Simulation summary

r²SCAN run on tetragonal W2MnNi9 (P4/mmm) finished: energy above hull = 96 meV/atom, cohesive energy = 5.10 eV/atom, states at Fermi level = 0.80 per eV per atom, unenhanced Sommerfeld coefficient = 22.7 mJ/(mol K²), density = 11.38 g/cm³, formation energy with spin-orbit coupling = -0.016 eV/atom
r²SCAN run on Sr3Ge5 (Cmcm) finished: energy above hull = 35 meV/atom, cohesive energy = 3.67 eV/atom, states at Fermi level = 0.41 per eV per atom, unenhanced Sommerfeld coefficient = 7.76 mJ/(mol K²), density = 5.05 g/cm³
r²SCAN run on orthorhombic HfTiRu2H6 (Amm2) finished: energy above hull = 31 meV/atom, cohesive energy = 4.12 eV/atom, states at Fermi level = 0.27 per eV per atom, unenhanced Sommerfeld coefficient = 6.4 mJ/(mol K²), density = 8.75 g/cm³, formation energy with spin-orbit coupling = -0.352 eV/atom
r2SCAN+rVV10 run on orthorhombic Y6ZnSe4 (Cmcm) finished: energy above hull = 24 meV/atom, cohesive energy = 5.08 eV/atom, states at Fermi level = 0.66 per eV per atom, unenhanced Sommerfeld coefficient = 17.2 mJ/(mol K²), density = 5.54 g/cm³
r²SCAN run on tetragonal VRhPdAu (P4mm) finished: energy above hull = 48 meV/atom, cohesive energy = 4.65 eV/atom, states at Fermi level = 0.67 per eV per atom, unenhanced Sommerfeld coefficient = 6.32 mJ/(mol K²), density = 12.67 g/cm³, formation energy with spin-orbit coupling = -0.246 eV/atom
r²SCAN run on tetragonal CeRuAsO (P4/nmm) finished: energy above hull = 0.0 meV/atom, cohesive energy = 6.05 eV/atom, states at Fermi level = 0.60 per eV per atom, unenhanced Sommerfeld coefficient = 5.64 mJ/(mol K²), density = 8.02 g/cm³
r²SCAN run on tetragonal La5Cu4As4O4Cl2 (I4/mmm) finished: energy above hull = 0.0 meV/atom, cohesive energy = 5.34 eV/atom, states at Fermi level = 0.15 per eV per atom, unenhanced Sommerfeld coefficient = 6.8 mJ/(mol K²), density = 6.49 g/cm³
PBEsol+DMFT run on rhombohedral Hf2Mn3Fe (R-3m), +2.25% biaxial strain in (10-10), no Poisson relaxation finished: electronic heat capacity coefficient γ = 58.314 mJ/(mol K²)
r²SCAN run on tetragonal Y2Be2SiO7 (P-421m) finished: vibrational entropy (50 K) = 6 J/(mol K), vibrational entropy (100 K) = 31 J/(mol K), vibrational entropy (200 K) = 100 J/(mol K), vibrational entropy (298 K) = 167 J/(mol K), vibrational entropy (600 K) = 329 J/(mol K), vibrational entropy (1000 K) = 469 J/(mol K)
PBEsol+DMFT run on tetragonal Zr3PdZn2 (P4/mmm) finished: electronic heat capacity coefficient γ = 11.286 mJ/(mol K²)
GGA-PBEsol run on tetragonal ordered Sn0.25Si0.25Ge0.5 (P-4m2) finished: lowest optical phonon at the zone centre (negative if imaginary) = 64.68 cm⁻¹, mean linear thermal expansion coefficient at 300 K = 5.144 10⁻⁶/K, thermal expansion coefficient across the c axis at 300 K = 4.926 10⁻⁶/K, thermal expansion coefficient along the c axis at 300 K = 5.582 10⁻⁶/K, mean Grüneisen parameter at 300 K = 0.646, heat capacity at constant pressure at 300 K = 22.85 J/(mol K)
r²SCAN run on monoclinic PbCr3S5 (C2/m) finished: energy above hull = 8 meV/atom, cohesive energy = 4.06 eV/atom, states at Fermi level = 0.23 per eV per atom, unenhanced Sommerfeld coefficient = 4.95 mJ/(mol K²), density = 4.97 g/cm³, formation energy with spin-orbit coupling = -0.936 eV/atom
r²SCAN run on Mg6Zn5Ga (Cmmm) finished: energy above hull = 69 meV/atom, cohesive energy = 1.78 eV/atom, states at Fermi level = 0.29 per eV per atom, unenhanced Sommerfeld coefficient = 8.3 mJ/(mol K²), density = 4.27 g/cm³
PBEsol+DMFT run on monoclinic AgIn2NiBiSb (C2) finished: electronic heat capacity coefficient γ = 7.686 mJ/(mol K²)
r2SCAN+rVV10 run on amorphous As0.29S0.24Se0.24Ge0.23 (remark: a learned potential made the glass) finished: vibrational entropy at 300 K = 4.34 k_B per atom, zero-point energy = 33.0 meV/atom
r²SCAN run on Ti3V3Ga2 (R32) finished: energy above hull = 51 meV/atom, cohesive energy = 4.50 eV/atom, states at Fermi level = 0.75 per eV per atom, unenhanced Sommerfeld coefficient = 14.24 mJ/(mol K²), density = 5.97 g/cm³